First-principles data

* tetragonal tetrapalladium sulfide (No. 139): r2SCAN total magnetic moment per formula unit 0.00 μB
* eulytine (bismuth orthosilicate): r²SCAN+rVV10 total magnetic moment per formula unit 0.00 μB
* Y2ScRu9 (R-3m): v2-sregTM (remark: another spin order may be lower) total magnetic moment per formula unit 1.84 μB
* monoclinic ScLa3O6 (No. 14): HSE06 total magnetic moment per formula unit 0.00 μB
* Ru35BeO2 (P3m1): r2SCAN total magnetic moment per formula unit 0.00 μB
* orthorhombic silver bismuth sulphide (No. 62): r2SCAN total magnetic moment per formula unit 0.00 μB
* rhombohedral Zr3O (No. 155): r²SCAN+rVV10 total magnetic moment per formula unit 0.00 μB
* Mo2Co5Ir (Amm2): HSE06 (remark: other calculations of this phase find no net moment) total magnetic moment per formula unit 6.59 μB
* monoclinic BaPuO8Te2 (No. 12): r²SCAN+rVV10 total magnetic moment per formula unit 2.00 μB
* LuSiS (P4/nmm): r2SCAN total magnetic moment per formula unit 0.00 μB
* orthorhombic Ti2HfO2 (No. 65): r2SCAN total magnetic moment per formula unit 0.00 μB
* Sr6TiIr2O12 (C2/m): r2SCAN total magnetic moment per formula unit 2.00 μB
* tetragonal Al3Fe2 (No. 139): LDA+SOC total magnetic moment per formula unit 0.01 μB
* HoAl4 (Imma): PBE (remark: 4f moments left out) total magnetic moment per formula unit 0.00 μB
* rhombohedral PtNiO3 (No. 161): r²SCAN+U total magnetic moment per formula unit 0.00 μB
* tetragonal RuMnSe2 (No. 115): HSE06+D3(BJ) (remark: doubtful; other calculations of this phase find no net moment) total magnetic moment per formula unit 1.50 μB
* KBH4 (Fm-3m): r2SCAN total magnetic moment per formula unit 0.00 μB
* MgZrAs2 (P-3m1): r2SCAN total magnetic moment per formula unit 0.00 μB
* tetragonal GdLiS2O8 (No. 118): PBE+U (remark: another spin order may be lower) total magnetic moment per formula unit 7.00 μB
* monoclinic Y2SrBaS5 (No. 11): r2SCAN total magnetic moment per formula unit 0.00 μB
* monoclinic Ga6CsSb7 (No. 4): r²SCAN+rVV10 total magnetic moment per formula unit 0.00 μB
* monoclinic V2TiC3 (No. 12): r2SCAN total magnetic moment per formula unit 0.00 μB
* K2SiS4 (C2/c): r2SCAN total magnetic moment per formula unit 0.00 μB
* monoclinic ZrNiN2 (No. 12): r2SCAN total magnetic moment per formula unit 0.00 μB
* orthorhombic Al2In12MnMgLiAs16 (No. 42): r²SCAN+rVV10 (remark: the magnetic order is undecided) total magnetic moment per formula unit 4.03 μB
* CrFe5Cu2 (I4/mmm): v2-sregTM (remark: doubtful; another spin order may be lower) total magnetic moment per formula unit 6.45 μB
* rutile magnesium difluoride: r2SCAN total magnetic moment per formula unit 0.00 μB
* trigonal Zr2Hf2B2Cl3 (No. 164): r²SCAN+rVV10 total magnetic moment per formula unit 0.00 μB
* tetragonal GaIn7As8 (No. 115): HSE06+D3 total magnetic moment per formula unit 0.00 μB
* rhombohedral BiYSe2 (No. 166): r²SCAN+rVV10 total magnetic moment per formula unit 0.00 μB
* VGa12 (Im-3): LDA total magnetic moment per formula unit 0.21 μB
* CuInSeS (I212121): r²SCAN+rVV10 total magnetic moment per formula unit 0.00 μB